First-principles data

the RPA on formation and cohesion (on r2SCAN's orbitals) gives Y2Ir2Ge in Immm an energy of formation from the elements within the RPA of -0.89 eV atom⁻¹ and an E$_{coh}$ (RPA) of 6.27 eV atom⁻¹.